Computed values

Within DFT-PBEsol, tetragonal Lu2 S1 (P4/nmm) is found to have a bulk modulus B of 77 GPa. Within r2SCAN+U, rhombohedral Ca2 Co1 O6 W1 (R3) is found to have a theoretical smallest direct band-gap energy E$_g$,dir of 2.86 eV and a theoretical band gap in the presence of spin-orbit coupling of 2.59 eV. CaMnO2 (R-3m) was studied in DFT-r2SCAN, where its formation energy from the elements equals -2.5 eV/atom. Within DFT-r2SCAN, tetragonal B2 Co5 Fe2 Si1 (P4/mbm) is found to have a formation energy from the elements of -0.3 eV/atom. Within DFT-r2SCAN, orthorhombic Zn$_4$Si$_2$O$_7$(OH)$_2$·H$_2$O (Imm2) is found to have a refractive index for polarisation parallel to the a-axis of 1.629, a refractive index for polarisation parallel to the b-axis of 1.625 and a refractive index for light polarized along the c axis of 1.650. In experiments on Zn4Si2O7(OH)2·H2O (Imm2), the refractive index is 1.62 (hemimorphite, at 589 nm, single value) and the refractive index is 1.6 (hemimorphite). Within DFT-r2SCAN, LaPdIn2 (Cmcm) is found to have a bulk modulus B of 77 GPa. Within GW (G₀W₀@r2SCAN), monoclinic Ag2 S1 Se3 Si1 Zn1 (Cm) (+2.4% (001) biaxial strain, out-of-plane dimension fixed) is found to have a theoretical VBM–CBM gap of 1.8 eV. Cs2BaNpO5 (Immm) was studied in r2SCAN shifted to the HSE06 gap, where its direct absorption onset at α = 1 μm⁻¹ equals 4.86 eV, its theoretical optical absorption onset relative to E$_g$ equals 0.91 eV, its direct absorption onset at α = 10 μm⁻¹ equals 5.01 eV, its direct absorption coefficient at 589 nm equals 0.00 per μm and its η$_{max}$ of an ideal 0.5 μm thick solar cell (direct transitions only) equals 0.0 %. Within r2SCAN+rVV10, cubic PbTe(100) grown on cubic BaTe(100) is found to have a work of separation of 0.424 J/m^2, a shortest distance across the interface of 3.25 Å and an interface dipole potential step ΔV of 0.661 eV. cubic Ba3 Cs1 (Fm$\bar{3}$m) (start: r²SCAN) was studied in G₀W₀@r2SCAN, where its G0W0 quasiparticle lifetime of electrons 2 eV above the Fermi level equals 1.8 fs, its electron IMFP at 2 eV (G0W0) equals 0.6 nm, its hot-hole lifetime at 2 eV (G0W0) equals 0.7 fs, its hole IMFP at 2 eV (G0W0) equals 0.3 nm and its electron IMFP at 5 eV (G0W0) equals 0.2 nm. Within DFT-r2SCAN, rhombohedral Mn1 S2 Te1 (R$\bar{3}$m) (remark: doubtful) is found to have an atomic volume of 22 A^3/atom. tetragonal Au4 Ba2 Sn1 Zn3 (P$\bar{4}$m2) was studied in DFT-r2SCAN, where its V$_{zz}$(Ba) equals -1.68 ×10²¹ V/m², its η$_Q$(Ba) equals 0.04, its magnitude of C$_Q$(Ba) equals 9.61 MHz, its frequency of the uppermost Ba NQR line equals 4.81 MHz, its V$_{zz}$(Sn) equals -6.67 ×10²¹ V/m² and its η$_Q$(Sn) equals 0.00.